First-principles data

Task: estimate the PBEsol result for trigonal Ge3S2Se [P-3m1].
Answer: cell volume (12 atoms) 237.5 Å³